Simulation summary

Calculations on SrCa3Mn4O12 (space group Pm) with r2SCAN+U yield a ΔH_f of -2.52 eV per atom.
With r2SCAN+rVV10 with HSE06 band edges, we obtain for P42/mnm MoO2(001) on I-4 ZnAl2Se4(100) (remark: this method failed a lab check: a barrier's change between two metals on one substrate) an electron barrier height of 0.260 eV and a hole barrier height of 2.97 eV.
With r2SCAN, we obtain for Pb2AlTaO6 (space group Fm-3m) (at 4.5 GPa) a volume per atom of 11.8 A^3/atom.
Calculations on BaSnBi (space group Immm) with r2SCAN+rVV10 yield a CIELAB lightness L* of 70, a redness (a*) of 0.00, a yellowness (b*) of -4 and a chroma (C*_ab) of 4.
With r2SCAN, we obtain for HfIr5Al4 (space group P4/mmm) a shortest Ir–Al distance of 2.57 Å and a shortest Hf–Ir distance of 2.85 Å.
With r2SCAN, we obtain for Al2S3 (aluminium sulphide) (space group Cc) a single-axis rms displacement u_rms (Al, 298 K) of 0.099 Å and a single-axis rms displacement u_rms (S, 298 K) of 0.104 Å.
Calculations on ZrTiS6 (space group P-1) with r2SCAN+D3(BJ) yield a m_e* of 0.90 m_0.
Calculations on Rb2Cd2SbBi (space group P4mm) with PET-MAD-S 1.6 (machine-learned potential) yield a G_H of 11.69 GPa, a polycrystalline Young's modulus (Hill) of 29.35 GPa, a C11 of 41.34 GPa, a C12 of 7.26 GPa, a C13 of 13.16 GPa and a C33 of 30.58 GPa.